chromium trifluoride (CrF3) in R-3c, #167 by HSE06 → calculated minimum direct energy gap 5.31 eV
Ga4AlSb5 in Imm2 by HSE06 → calculated minimum direct energy gap 1.11 eV, calculated electronic band gap Eg with SOC included 0.87 eV [measured: Al0.2Ga0.8Sb (alloy, F-43m): band gap 0.94 eV (300 K, cast ingot, p-type 8.6e17 to 2.8e18 cm-3, optical)]